DFT results

formula; symmetry; method; result
wurtzite AlP; P6_3mc; GFN1-xTB (tight binding); "volume of the conventional unit cell 86.07 Å³; number of atoms in the cell 4"
SnGe4S2Se3; R3m; MACE-MPA-0 (machine-learned potential); "conventional cell volume (hexagonal axes) 704.2 Å³; number of formula units Z 3"
In3AuNi; P2/m; PBEsol; "unit cell volume 195.3 Å³; number of atoms in the cell 10"
SnZnTeO6; P-31c; r2SCAN; unit-cell volume (18 atoms) 209.9 Å³
AlW2Nb3; P4/mmm; r2SCAN; "cell volume V 101.1 Å³; number of atoms in the cell 6; volume per atom 16.84 Å³"
Ga2AlInSb4; Pmm2; r2SCAN; "unit-cell volume 244.4 Å³; number of atoms in the cell 8"
AlB2N2P; Cm; PBEsol; volume of the unit cell (24 atoms) 309.3 Å³
V2NbB6; P6/mmm; PET-OMAD-S (machine-learned potential); conventional cell volume (Z = 1) 73.82 Å³
Zn2Cd3TeSe4; P1; HSE06+D3; "unit cell volume 263.3 Å³; number of formula units Z 1"
PbSi4GeC4; Cm; N12; cell volume (20 atoms) 259.9 Å³
Zn4S3Se; P3m1; PBE; "unit cell volume 167.8 Å³; number of formula units Z 1"
3C-SiC; -; revPBE; "conventional cell volume 85.44 Å³; number of atoms in the cell 8; volume per atom 10.68 Å³"
NiCN2; R-3m; r2SCAN; unit-cell volume (hexagonal axes, 12 atoms) 117.9 Å³
Ga2IrTi5; I4/mmm; r2SCAN; "volume of the unit cell 247.5 Å³; number of formula units Z 2"
bcc Ca; -; PBEsol; unit cell volume (2 atoms) 80.76 Å³
Zn4Cd2Mg6Te9S3; Pm; MACE-MPA-0 (machine-learned potential); "unit-cell volume 735.5 Å³; number of formula units Z 1"
Pt2SrBa3I2; Pm; HSE06; volume of the conventional unit cell (8 atoms) 293.0 Å³
TlRb4Br5; I4; HSE12s; "cell volume V 823.1 Å³; number of atoms in the cell 20"
NpTlF5; Immm; r2SCAN; cell volume (Z = 2) 340.2 Å³
W2RuNi; I4/mmm; PBEsol; "cell volume 110.0 Å³; number of formula units Z 2"
MgV2O6; I4/mmm; r2SCAN; "cell volume V 990.7 Å³; number of atoms in the cell 36"
BiCu4O3; P-1; r²SCAN+rVV10; "unit cell volume 1039 Å³; number of atoms in the cell 80"
face-centered cubic W; -; PET-OMat-S (machine-learned potential); "unit cell volume 65.89 Å³; number of atoms in the cell 4; volume per atom 16.47 Å³"
Ca2Si5N8; Cc; r2SCAN; "unit cell volume 720.6 Å³; number of formula units Z 4"